Computed values

Calculations on Si on the Ga site (Si(Ga)) in YGG (yttrium gallium garnet) (Wyckoff position 24d at (0.38, 0, 0.25)) with HSE yield a (0/+) level relative to the valence band maximum of 5.32 eV and a (0/+) level's depth below the conduction band minimum of 0.03 eV.